DFT results

monoclinic Hf$_{2}$TiNi$_{3}$PdAs$_{4}$ in Pm
functional: r²SCAN
electrons per atom (filled shells, Hf 5d): 3.2
band centre from the Fermi level (filled shells, Hf 5d): -3.31 eV
electrons per atom (filled shells, Ti 3d): 3.0
band centre from the Fermi level (filled shells, Ti 3d): -2.39 eV
electrons per atom (filled shells, Ni 3d): 8.9
band centre from the Fermi level (filled shells, Ni 3d): -2.25 eV

cubic HoP in Fm-3m
functional: r²SCAN
electrons per atom (filled shells, Ho 5d): 2.0
electrons per atom (filled shells, P 3p): 4.0
band centre from the Fermi level (filled shells, P 3p): -2.25 eV

trigonal YbRe$_{2}$O$_{8}$ in P-3m1
functional: r²SCAN+rVV10
electrons per atom (filled shells, Yb 5d): 0.9
band centre from the valence band top (filled shells, Yb 5d): -6.79 eV
electrons per atom (filled shells, Yb 4f): 13.6
band centre from the valence band top (filled shells, Yb 4f): -0.09 eV
electrons per atom (filled shells, Re 5d): 3.9
band centre from the valence band top (filled shells, Re 5d): -7.95 eV

tetragonal LaPt$_{4}$Sn$_{2}$ in I4/mcm
functional: r²SCAN
electrons per atom (filled shells, Sn 5s): 1.4
band centre from the Fermi level (filled shells, Sn 5s): -8.28 eV
electrons per atom (filled shells, Sn 5p): 2.7
band centre from the Fermi level (filled shells, Sn 5p): -4.04 eV

tetragonal Hf$_{2}$VAuN in P4/mmm
functional: r²SCAN
electrons per atom (filled shells, Hf 5d): 2.9
band centre from the Fermi level (filled shells, Hf 5d): -3.03 eV
electrons per atom (filled shells, V 3d): 3.8
band centre from the Fermi level (filled shells, V 3d): -1.97 eV
electrons per atom (filled shells, Au 5d): 9.4
band centre from the Fermi level (filled shells, Au 5d): -5.46 eV

orthorhombic Ra$_{3}$ThTe$_{7}$ in Imm2
functional: r²SCAN+rVV10
electrons per atom (filled shells, Th 6d): 2.5
electrons per atom (filled shells, Th 5f): 0.6
band centre from the valence band top (filled shells, Th 5f): -0.92 eV
electrons per atom (filled shells, Te 5s): 1.8
band centre from the valence band top (filled shells, Te 5s): -10.10 eV
electrons per atom (filled shells, Te 5p): 4.7

rhombohedral CH$_{3}$O$_{3}$PPb in R-3
functional: r²SCAN+rVV10
electrons per atom (filled shells, C 2p): 3.6
band centre from the valence band top (filled shells, C 2p): -4.37 eV
electrons per atom (filled shells, P 3p): 1.2
band centre from the valence band top (filled shells, P 3p): -4.78 eV
electrons per atom (filled shells, O 2p): 5.0
band centre from the valence band top (filled shells, O 2p): -2.59 eV

monoclinic Y$_{2}$ZnSn in P2$_{1}$/m
functional: r²SCAN
electrons per atom (filled shells, Sn 5p): 3.5
band centre from the Fermi level (filled shells, Sn 5p): -2.15 eV

monoclinic Sc$_{6}$CO$_{2}$N$_{3}$ in C2/m
functional: r²SCAN
electrons per atom (filled shells, Sc 3d): 1.5
band centre from the Fermi level (filled shells, Sc 3d): -3.97 eV
electrons per atom (filled shells, C 2p): 3.5
band centre from the Fermi level (filled shells, C 2p): -2.48 eV
electrons per atom (filled shells, O 2p): 5.0
band centre from the Fermi level (filled shells, O 2p): -6.16 eV

orthorhombic NaGe$_{3}$P$_{3}$ in Pmc2$_{1}$
functional: r²SCAN
electrons per atom (filled shells, Ge 4s): 1.4
band centre from the valence band top (filled shells, Ge 4s): -8.31 eV
electrons per atom (filled shells, Ge 4p): 2.5
electrons per atom (filled shells, P 3p): 3.7
band centre from the valence band top (filled shells, P 3p): -2.88 eV

trigonal MnTi$_{5}$S$_{10}$ in P-3m1
functional: r²SCAN+rVV10
electrons per atom (filled shells, Mn 3d): 5.5
band centre from the Fermi level (filled shells, Mn 3d): -3.58 eV
electrons per atom (filled shells, Ti 3d): 2.7
band centre from the Fermi level (filled shells, Ti 3d): -3.47 eV
electrons per atom (filled shells, S 3p): 4.6
band centre from the Fermi level (filled shells, S 3p): -3.65 eV

cubic double perovskite Sr$_{2}$CrTaO$_{6}$
functional: r²SCAN+U
electrons per atom (filled shells, Cr 3d): 4.1
band centre from the valence band top (filled shells, Cr 3d): -2.49 eV
electrons per atom (filled shells, Ta 5d): 2.4
band centre from the valence band top (filled shells, Ta 5d): -4.79 eV
electrons per atom (filled shells, O 2p): 5.1
band centre from the valence band top (filled shells, O 2p): -3.32 eV

C7H12AgNO3S in C2
functional: r²SCAN+rVV10
electrons per atom (filled shells, N 2p): 3.8
band centre from the valence band top (filled shells, N 2p): -5.89 eV
electrons per atom (filled shells, H 1s): 0.6
band centre from the valence band top (filled shells, H 1s): -5.98 eV
electrons per atom (filled shells, S 3p): 3.9
band centre from the valence band top (filled shells, S 3p): -3.63 eV

tetragonal LaCo$_{2}$Sn$_{2}$ in P4/nmm
functional: r²SCAN
electrons per atom (filled shells, La 5d): 2.2
band centre from the Fermi level (filled shells, La 5d): -2.29 eV
electrons per atom (filled shells, La 4f): 0.2
band centre from the Fermi level (filled shells, La 4f): -1.40 eV
electrons per atom (filled shells, Co 3d): 7.8
band centre from the Fermi level (filled shells, Co 3d): -2.08 eV

monoclinic C$_{4}$H$_{14}$CoN$_{2}$O$_{6}$P$_{2}$ in C2/c
functional: r²SCAN+rVV10
electrons per atom (filled shells, N 2p): 3.2
band centre from the valence band top (filled shells, N 2p): -8.05 eV
electrons per atom (filled shells, H 1s): 0.6
band centre from the valence band top (filled shells, H 1s): -6.80 eV
electrons per atom (filled shells, Co 3d): 7.2
band centre from the valence band top (filled shells, Co 3d): -1.92 eV

Ba8Pd5Pt in I-4
functional: r²SCAN
electrons per atom (filled shells, Ba 5p): 6.0
band centre from the Fermi level (filled shells, Ba 5p): -14.05 eV
electrons per atom (filled shells, Pd 4d): 9.7
band centre from the Fermi level (filled shells, Pd 4d): -2.64 eV
electrons per atom (filled shells, Pt 5d): 9.5
band centre from the Fermi level (filled shells, Pt 5d): -2.74 eV

C8H21Cl2NOPdS2 in P-1
functional: r²SCAN+rVV10
electrons per atom (filled shells, N 2p): 3.7
band centre from the valence band top (filled shells, N 2p): -5.59 eV
electrons per atom (filled shells, H 1s): 0.6
band centre from the valence band top (filled shells, H 1s): -5.06 eV
electrons per atom (filled shells, Pd 4d): 8.9
band centre from the valence band top (filled shells, Pd 4d): -1.61 eV

Na6BaBr8 in Fm-3m
functional: r²SCAN+rVV10
electrons per atom (filled shells, Ba 5p): 6.0
band centre from the valence band top (filled shells, Ba 5p): -10.57 eV
electrons per atom (filled shells, Br 4p): 5.7
band centre from the valence band top (filled shells, Br 4p): -0.87 eV

tetragonal Sr$_{2}$SnSb$_{2}$ in P4/mbm
functional: r²SCAN+rVV10
electrons per atom (filled shells, Sb 5p): 4.1
band centre from the Fermi level (filled shells, Sb 5p): -2.83 eV

tetragonal La$_{2}$Ni$_{4}$Sn$_{3}$Ge in P-4m2
functional: r²SCAN
electrons per atom (filled shells, Ge 4p): 2.9
band centre from the Fermi level (filled shells, Ge 4p): -3.07 eV

monoclinic Ca$_{2}$LuReO$_{6}$ in P2$_{1}$/c
functional: r²SCAN
electrons per atom (filled shells, O 2p): 5.1
band centre from the valence band top (filled shells, O 2p): -4.48 eV

tetragonal Tl$_{5}$S$_{2}$Br in I4/mcm
functional: r²SCAN+rVV10
electrons per atom (filled shells, Tl 6s): 1.8
band centre from the valence band top (filled shells, Tl 6s): -4.95 eV
electrons per atom (filled shells, Tl 6p): 1.0
electrons per atom (filled shells, S 3p): 4.6
band centre from the valence band top (filled shells, S 3p): -2.22 eV
electrons per atom (filled shells, Br 4p): 5.3

triclinic C$_{32}$H$_{24}$N$_{2}$O$_{2}$ in P-1
functional: r²SCAN+rVV10
electrons per atom (filled shells, C 2p): 2.8
band centre from the valence band top (filled shells, C 2p): -5.50 eV
electrons per atom (filled shells, H 1s): 0.7
band centre from the valence band top (filled shells, H 1s): -6.39 eV
electrons per atom (filled shells, O 2p): 4.6
band centre from the valence band top (filled shells, O 2p): -4.12 eV

Ca2Rh4CuAs3 in P-4m2
functional: r²SCAN
electrons per atom (filled shells, Rh 4d): 8.4
band centre from the Fermi level (filled shells, Rh 4d): -2.82 eV
electrons per atom (filled shells, Cu 3d): 9.7
band centre from the Fermi level (filled shells, Cu 3d): -2.80 eV
electrons per atom (filled shells, As 4s): 1.6
band centre from the Fermi level (filled shells, As 4s): -12.13 eV